{"formula": "MnO4Si", "sg": "Cmmm", "xc": "r2SCAN+U", "modulus of elasticity in shear [GPa]": 171, "Young's modulus [GPa]": 427}
{"formula": "cubic BiK3", "case": "on the lattice of K3Sb", "xc": "WC", "calculated E_g^dir [eV]": 0.493}
{"formula": "Mg2MnAs2", "sg": "Ibam", "case": "transition: Néel", "xc": "r2SCAN fit to orders", "Curie-Weiss temperature from energy mapping [K]": -1687, "magnon bandwidth from energy mapping [meV]": 221, "spin-wave velocity v_sw from exchange constants fitted to different magnetic orders [km/s]": 85.5}
{"formula": "CoMn2Ni", "sg": "Pmmm", "case": "+0.75% biaxial strain in the (100) plane", "xc": "MEAM (force field)", "strain energy E_s [meV atom⁻¹]": 1.123, "mean in-plane stress (negative in compression) [GPa]": 2.053}
{"formula": "Se4Sn2Th", "sg": "I-42d", "xc": "HSE06", "calculated smallest direct gap [eV]": 1.57}
{"formula": "As2KMn2", "sg": "I4/mmm", "xc": "r²SCAN", "ρ [g/cm^3]": 4.37, "ΔE vs. competing phases [meV atom⁻¹]": -27, "cohesion energy [eV/atom]": 3.23, "density of states at the Fermi energy [per eV per atom]": 0.32}
{"formula": "Ba2CuO6Tc", "sg": "Fm-3m", "xc": "r²SCAN", "ρ [g/cm^3]": 6.67, "cohesion energy [eV/atom]": 5.22, "density of states at the Fermi energy [per eV per atom]": 0.63}
{"formula": "MoP", "sg": "I41md", "xc": "r²SCAN", "ρ [g/cm^3]": 7.29, "cohesion energy [eV/atom]": 5.17, "density of states at the Fermi energy [per eV per atom]": 0.593, "measured": "MoP (P-6m2): density 7.5 g/cm³"}
{"formula": "AgAl2Cu", "sg": "P3m1", "xc": "EAM (force field)", "remark": "doubtful: it relaxed to a cell whose proportions differ from the given one's by over 8%", "bulk modulus B [GPa]": 101}
{"formula": "Pt2STe", "sg": "R3m", "case": "two-dimensional crystal, 2 layers", "xc": "LDA", "energy of cleavage [J/m²]": 0.66}
{"formula": "K2PdO2", "sg": "Immm", "xc": "DD-r2SCANH with spin-orbit coupling", "calculated bandgap energy [eV]": 4.33}
{"formula": "As4TeSeS3", "sg": "P-1", "xc": "r2SCAN+D4", "magnetic moment [μ_B/atom]": 0.00}